Calculated properties

[PET-MAD-S 1.6+D3(BJ) (machine-learned potential)] Y6InAlN8 (C2/m): volume of the unit cell = 429.9 Å³, number of formula units Z = 2
[PBEsol] ScGaO3 (Pnma): volume of the unit cell (Z = 4) = 200.4 Å³, volume per atom = 10.02 Å³
[SevenNet-l3i5 (machine-learned potential)] iridium oxide (P4_2/mnm): volume of the unit cell (6 atoms) = 65.89 Å³
[r2SCAN+rVV10] BaSrSiSe4 (P2_1/m): volume of the unit cell (Z = 2) = 403.1 Å³, volume per atom = 28.79 Å³
[PBEsol] CdHgS2 (I-42d): volume of the unit cell = 400.3 Å³, number of atoms in the cell = 16
[PBE] BST50 (Imm2): volume of the unit cell (20 atoms) = 256.8 Å³
[PBEsol] W4IrRh3Ni16 (P-43m): volume of the unit cell = 276.3 Å³, number of formula units Z = 1
[r2SCAN] Ti3MoN5 (Cm): volume of the unit cell = 182.7 Å³, number of formula units Z = 2
[r2SCAN+rVV10] MnTeMoO6 (P2_12_12) (remark: not the ground state): volume of the unit cell (18 atoms) = 238.5 Å³
[BLYP] ScRuNiIn (F-43m): volume of the unit cell = 269.7 Å³, number of formula units Z = 4
[PBE] Hg3SeTe2 (P3m1): volume of the unit cell (6 atoms) = 209.0 Å³
[vdW-DF-C09] KYPo2 (P6_3/mmc): volume of the unit cell = 293.6 Å³, number of formula units Z = 2
[PBEsol] CuAu-type InGaAs2: volume of the unit cell = 101.5 Å³, number of atoms in the cell = 4
[PBE+D3(BJ)] In2TeSe (Cm): volume of the unit cell = 777.1 Å³, number of atoms in the cell = 24
[r2SCAN] SiSn (R3m): volume of the unit cell (hexagonal axes, 42 atoms) = 1139 Å³, volume per atom = 27.12 Å³
[r2SCAN+U] BaFe2TiO6 (Cm): volume of the unit cell (160 atoms) = 1923 Å³
[r2SCAN] Ti6ZnGa (Pm-3): volume of the unit cell = 128.3 Å³, number of formula units Z = 1
[r2SCAN] β-zinc molybdate: volume of the unit cell (12 atoms) = 130.8 Å³, volume per atom = 10.90 Å³
[LDA] PdCu4Sb (F-43m): volume of the unit cell = 315.7 Å³, number of atoms in the cell = 24
[PBE] Na3NbSe4 (Pmn2_1): volume of the unit cell = 469.1 Å³, number of formula units Z = 2, volume per atom = 29.32 Å³
[r2SCAN] LiYbPb (P-6m2): volume of the unit cell (Z = 3) = 221.6 Å³
[PET-OMat-S+D3(BJ) (machine-learned potential)] CH4N2O (Pnma): volume of the unit cell = 267.6 Å³, number of atoms in the cell = 32
[r2SCAN] YPd8 (I4/mmm): volume of the unit cell (Z = 2) = 286.7 Å³
[PBEsol] Ti2Rh3Ga (C2/m): volume of the unit cell (Z = 4) = 337.7 Å³, volume per atom = 14.07 Å³